Within HSE06 + SOC, electrons in the conduction band of double perovskite NaBa2IO6 is found to have a thermopower S with 1e+18 carriers/cm³ at 600 K of -492 μV/K, a thermopower S with 1e+19 carriers/cm³ at 600 K of -297 μV/K and a thermopower S with 1e+20 carriers/cm³ at 600 K of -124 μV/K.

Within r²SCAN+rVV10, Pm-3m LaSn3(111) on P63/mmc CuS(0001) is found to have an interface separation energy of 1.27 J/m^2, a shortest interatomic distance across the interface of 2.98 Å and a contact potential difference of -1.86 eV.

Within r2SCAN, Zr2Al5Si (space group P4/mmm) is found to have an E_form of -0.49 eV atom⁻¹.

Within DD-r²SCANH with spin-orbit coupling, monoclinic CuSi2N3 (space group Cc) is found to have a calculated E_g of 3.26 eV.